DFT results

formula	symmetry	functional	remark	result
intermetallic Zn$_{12}$Bi	I4/mmm, tetragonal	DFT-r2SCAN	-	DOS(E$_{F}$) (with SOC) 0.31 per eV per atom
intermetallic Mg$_{3}$Cu$_{2}$In$_{2}$	P2/m, monoclinic	PET-OMat-S (machine-learned potential)	-	average volume per atom 19.7 Å^3/atom
amorphous Zr50Ti39Nb11 oxide	-	r2SCAN+rVV10	a learned potential made the glass	mass density 4.80 g cm⁻³
iron cobalt germanide (Fe$_{3}$Co$_{4}$Ge$_{2}$)	P$\bar{3}$m1, trigonal	DFT-r2SCAN	-	Fe RMS displacement per axis at 298 K 0.064 Å; Co RMS displacement per axis at 298 K 0.065 Å; Ge RMS displacement per axis at 298 K 0.066 Å
YSiS3	P21/c	DFT-r2SCAN	-	mean Bader effective charge Q$_{B}$ of Y 2.08 e; mean Bader effective charge Q$_{B}$ of Si 2.02 e; mean Bader effective charge Q$_{B}$ of S -1.37 e
rubidium silver manganese selenide (RbAgMnSe$_{2}$)	Cmme, orthorhombic	r2SCAN+rVV10	-	net magnetization 0.00 μB/atom
VI$_{2}$Br	Amm2, orthorhombic	r2SCAN+U+rVV10 shifted to the HSE06 gap	-	long-wavelength refractive index 2.29; ion-clamped dielectric constant 5.27; RI at 589 nm 2.59; long-wavelength birefringence 0.118; 589 nm birefringence 1.160; energy at which direct absorption first reaches 1 per micrometre 1.83 eV
W2AgRh	Pmm2	PBEsol+DMFT	-	largest screened d-shell local moment in the paramagnetic phase 0.045 Bohr magnetons; largest instantaneous d-electron local moment 1.264 Bohr magnetons; quasiparticle mass enhancement 1.027